First-principles data

| Formula | Symmetry | System | Theory | Remark | Result | experiment |
|---|---|---|---|---|---|---|
| MgZrN2 | Pnma | at 600 K | r²SCAN | - | κ_ph ∥ a 7.7 W/(m·K); b-direction phonon thermal conductivity k_ph 16 W/(m·K); lattice part of the thermal conductivity along c 6.6 W/(m·K) | - |
| ordered Mg0.5Cd0.5GeP2 | #82 | at 600 K | r²SCAN | - | κ_L 6.1 W/(m·K); lattice thermal conductivity κ_l in the absence of isotopic disorder 6.2 W/(m·K); κ_ph with boundary scattering for 100 nm grains 3.0 W/(m·K); lattice contribution to the thermal diffusivity 3.4 mm²/s; volumetric heat capacity at constant volume 1.80 MJ/(m³ K); anharmonic linewidth/frequency (heat-capacity-weighted, %) 1.7 | - |
| LiHgPO4 | P-421m | at 600 K | r2SCAN+rVV10 | - | κ_L 2.2 W/(m·K); lattice thermal conductivity κ_l in the absence of isotopic disorder 2.2 W/(m·K); κ_ph with boundary scattering for 100 nm grains 1.9 W/(m·K); lattice contribution to the thermal diffusivity 0.73 mm²/s; volumetric heat capacity at constant volume 3.03 MJ/(m³ K); anharmonic linewidth/frequency (heat-capacity-weighted, %) 6.0 | - |
| Ca1 Te4 Y2 | #10 | at 300 K | r2SCAN+rVV10 | - | κ_ph ∥ a 3.8 W/(m·K); b-direction phonon thermal conductivity k_ph 4.7 W/(m·K); lattice part of the thermal conductivity along c 2.8 W/(m·K) | - |
| aluminogermanate sodalite Na4Al3Ge3O12I | - | at 600 K | r²SCAN | - | κ_L 1.5 W/(m·K); lattice thermal conductivity κ_l in the absence of isotopic disorder 1.5 W/(m·K); κ_ph with boundary scattering for 100 nm grains 1.3 W/(m·K); lattice contribution to the thermal diffusivity 0.68 mm²/s; volumetric heat capacity at constant volume 2.23 MJ/(m³ K); anharmonic linewidth/frequency (heat-capacity-weighted, %) 5.9 | - |
| F5 Na1 O1 Rb2 V1 | #107 | at 300 K | r2SCAN+U | - | κ_ph ∥ a 2.0 W/(m·K); b-direction phonon thermal conductivity k_ph 2.0 W/(m·K); lattice part of the thermal conductivity along c 1.9 W/(m·K) | - |
| CuC4N2H4Cl2 | #12 | at 300 K | r2SCAN+rVV10 | - | κ_L 2.1 W/(m·K); κ_ph with boundary scattering for 100 nm grains 1.8 W/(m·K); lattice contribution to the thermal diffusivity 1.2 mm²/s; volumetric heat capacity at constant volume 1.76 MJ/(m³ K) | - |
| LaBN2 | P-1 | at 600 K | r²SCAN | - | κ_L 2.2 W/(m·K); lattice thermal conductivity κ_l in the absence of isotopic disorder 2.2 W/(m·K); κ_ph with boundary scattering for 100 nm grains 1.8 W/(m·K); lattice contribution to the thermal diffusivity 0.79 mm²/s; volumetric heat capacity at constant volume 2.76 MJ/(m³ K); anharmonic linewidth/frequency (heat-capacity-weighted, %) 2.7 | - |
| H2 O6 P2 Rb1 V1 | #36 | at 300 K | r2SCAN+U | - | κ_ph ∥ a 2.8 W/(m·K); b-direction phonon thermal conductivity k_ph 2.9 W/(m·K); lattice part of the thermal conductivity along c 1.1 W/(m·K) | - |
| As2 Pt1 Rb2 | #63 | at 300 K | r2SCAN+rVV10 | - | κ_ph ∥ a 0.53 W/(m·K); b-direction phonon thermal conductivity k_ph 0.52 W/(m·K); lattice part of the thermal conductivity along c 0.77 W/(m·K) | - |
| O3 Te1 | #12 | at 300 K | r2SCAN+rVV10 | - | κ_ph ∥ a 56 W/(m·K); b-direction phonon thermal conductivity k_ph 54 W/(m·K); lattice part of the thermal conductivity along c 10 W/(m·K) | - |
| Hf1 O6 Pd1 Sr2 | #14 | at 300 K | r²SCAN | - | κ_ph ∥ a 3.9 W/(m·K); b-direction phonon thermal conductivity k_ph 3.8 W/(m·K); lattice part of the thermal conductivity along c 3.8 W/(m·K) | - |
| B2 Ba1 F2 O6 Zn3 | #147 | at 300 K | r²SCAN | - | κ_ph ∥ a 2.4 W/(m·K); b-direction phonon thermal conductivity k_ph 2.4 W/(m·K); lattice part of the thermal conductivity along c 1.7 W/(m·K) | - |
| Ni(VO)2(PO4)2·4H2O | I4/m | at 300 K | r2SCAN+U | - | lattice part of the thermal conductivity along c 4.1 W/(m·K) | - |
| In1 O4 Ta1 | #12 | at 600 K | r²SCAN | - | κ_L 3.5 W/(m·K); lattice thermal conductivity κ_l in the absence of isotopic disorder 3.5 W/(m·K); κ_ph with boundary scattering for 100 nm grains 2.8 W/(m·K); lattice contribution to the thermal diffusivity 1.3 mm²/s; volumetric heat capacity at constant volume 2.68 MJ/(m³ K); anharmonic linewidth/frequency (heat-capacity-weighted, %) 5.1 | - |
| zinc-blende CdTe | #216 | at 300 K | r2SCAN+rVV10 | - | κ_L 5.6 W/(m·K); lattice thermal conductivity κ_l in the absence of isotopic disorder 5.7 W/(m·K); κ_ph with boundary scattering for 100 nm grains 2.5 W/(m·K); lattice contribution to the thermal diffusivity 4.8 mm²/s; volumetric heat capacity at constant volume 1.17 MJ/(m³ K); anharmonic linewidth/frequency (heat-capacity-weighted, %) 2.7 | thermal conductivity = 5.85 W/(m K) (sphalerite, 300 K) |
| BaIn2Si3O10 | P21/m | at 300 K | r²SCAN | - | κ_ph ∥ a 3.8 W/(m·K); b-direction phonon thermal conductivity k_ph 3.1 W/(m·K); lattice part of the thermal conductivity along c 4.5 W/(m·K) | - |
| O3 Ru1 Sr1 | #12 | at 600 K | r²SCAN | - | κ_ph ∥ a 3.2 W/(m·K); b-direction phonon thermal conductivity k_ph 8.5 W/(m·K); lattice part of the thermal conductivity along c 3.7 W/(m·K) | - |
| Mg2 O7 P1 V1 | #8 | at 300 K | r²SCAN | - | κ_L 2.9 W/(m·K); lattice thermal conductivity κ_l in the absence of isotopic disorder 2.9 W/(m·K); κ_ph with boundary scattering for 100 nm grains 2.4 W/(m·K); lattice contribution to the thermal diffusivity 1.1 mm²/s; volumetric heat capacity at constant volume 2.49 MJ/(m³ K); anharmonic linewidth/frequency (heat-capacity-weighted, %) 4.3 | - |
| AgCO3 | C2/c | at 300 K | r²SCAN | - | κ_ph ∥ a 3.1 W/(m·K) | - |
| LaAuO3 | Pbcm | at 300 K | r²SCAN | - | κ_L 8.3 W/(m·K); lattice thermal conductivity κ_l in the absence of isotopic disorder 8.3 W/(m·K); κ_ph with boundary scattering for 100 nm grains 4.6 W/(m·K); lattice contribution to the thermal diffusivity 3.7 mm²/s; volumetric heat capacity at constant volume 2.22 MJ/(m³ K); anharmonic linewidth/frequency (heat-capacity-weighted, %) 1.8 | - |
| Ca1 Fe2 N1 P1 | #63 | at 300 K | r²SCAN | metallic, and in good metals electrons carry most of the heat; the lattice part leaves out scattering by electrons, so may be too high | κ_L 16 W/(m·K); lattice thermal conductivity κ_l in the absence of isotopic disorder 16 W/(m·K); κ_ph with boundary scattering for 100 nm grains 9.4 W/(m·K); lattice contribution to the thermal diffusivity 6.1 mm²/s; volumetric heat capacity at constant volume 2.61 MJ/(m³ K); anharmonic linewidth/frequency (heat-capacity-weighted, %) 0.76 | - |
| Cd1 Ga1 Sb1 Te1 | #160 | at 600 K | r2SCAN+rVV10 | - | κ_ph ∥ a 3.0 W/(m·K); b-direction phonon thermal conductivity k_ph 3.0 W/(m·K); lattice part of the thermal conductivity along c 2.4 W/(m·K) | - |
| O6 Pd2 Pt1 Zn1 | #65 | at 600 K | r²SCAN | - | κ_L 7.6 W/(m·K); lattice thermal conductivity κ_l in the absence of isotopic disorder 7.6 W/(m·K); κ_ph with boundary scattering for 100 nm grains 5.3 W/(m·K); lattice contribution to the thermal diffusivity 2.2 mm²/s; volumetric heat capacity at constant volume 3.44 MJ/(m³ K); anharmonic linewidth/frequency (heat-capacity-weighted, %) 3.4 | - |